Simulation summary

double perovskite Eu2HoTaO6 by r²SCAN -> net moment without the 4f moments of Ho 0.00 μB per formula unit